Crystal  Symmetry  Method  Remark  Result
In1 Se1  P3m1, no. 156  r²SCAN+rVV10  -  cell volume V 122.4 Å³; number of atoms in the cell 4; volume per atom 30.59 Å³
TaCo2B2  I4/mmm  r2SCAN  -  cell volume V 94.70 Å³; number of atoms in the cell 10
Sc2VCo2Si3  Cmcm  PBE  -  cell volume V (32 atoms) 471.4 Å³
LaAuOS  Cmme  MACE-MPA-0+D3(BJ) (machine-learned potential)  -  cell volume V 296.3 Å³; number of formula units Z 4
Fe1 Ru1 V2  P4/mmm, no. 123  SevenNet-l3i5 (machine-learned potential)  -  cell volume V (Z = 1) 51.04 Å³
ordered CaGeI0.5Cl2.5  P3m1, no. 156  r²SCAN+rVV10  -  cell volume V (10 atoms) 289.4 Å³; volume per atom 28.94 Å³
Ag1 O1 Y1  P4/nmm, no. 129  SevenNet-l3i5 (machine-learned potential)  -  cell volume V 115.7 Å³; number of formula units Z 2
Cu2 S4 Sn1 Zn1  Ama2, no. 40  PET-OMat-S (machine-learned potential)  -  cell volume V (32 atoms) 657.1 Å³
Pt1 Sn2 Zn1  P-3m1, no. 164  LDA  -  cell volume V 80.81 Å³; number of atoms in the cell 4; volume per atom 20.20 Å³
Au1 Cs1 Se1 Te1 Zn1  C2/m, no. 12  PBEsol  -  cell volume V (20 atoms) 619.1 Å³; volume per atom 30.95 Å³
F4 N3 Y5  C2/m, no. 12  r²SCAN+D4  -  cell volume V (48 atoms) 682.6 Å³; volume per atom 14.22 Å³
Cl6 Fr2 In1 Tl3  Amm2, no. 38  PBEsol  doubtful: the cells may differ in a second way, such as a distortion that only some of them made, so their differences needn't come from the stated change  cell volume V 867.5 Å³; number of formula units Z 2
Ca1 Sr1  P4/mmm, no. 123  PBE  -  cell volume V 96.58 Å³; number of formula units Z 1
rutile-type SiO2  -  rigid-ion Morse (force field)  -  cell volume V 50.12 Å³; number of formula units Z 2; volume per atom 8.353 Å³
MgPb3Sn2Se6  P3m1  HISS  -  cell volume V 324.1 Å³; number of formula units Z 1
Ga2 Zr3  P4/mbm, no. 127  PET-OMAD-S (machine-learned potential)  -  cell volume V (10 atoms) 193.9 Å³
Hf1 P1 Pd1  P-62m, no. 189  AM05  -  cell volume V (Z = 3) 138.0 Å³; volume per atom 15.33 Å³
ordered Hf0.75Ti0.25N  Pm-3m, no. 221  PBE  -  cell volume V 90.67 Å³; number of atoms in the cell 8; volume per atom 11.33 Å³
hexagonal WSi2  -  PET-OMAD-S (machine-learned potential)  -  cell volume V 119.9 Å³; number of formula units Z 3
Al1 Ga1 La1 Zn2  Imm2, no. 44  PBEsol  -  cell volume V (10 atoms) 191.1 Å³
Cs6 Ga1 K3 Sb4  P6_3/mmc, no. 194  r²SCAN+rVV10  -  cell volume V 1184 Å³; number of atoms in the cell 28
As3 Ga1 In3 Sb1  Pmm2, no. 25  r2SCAN  -  cell volume V 228.8 Å³; number of formula units Z 1
WSTe  R3m  PET-OMAD-S+D3(BJ) (machine-learned potential)  -  cell volume V (hexagonal axes) 174.4 Å³; number of atoms in the cell 9; volume per atom 19.38 Å³
Al2 Sc1 Si1  I-4m2, no. 119  r²SCAN+D3(BJ)  -  cell volume V (8 atoms) 128.5 Å³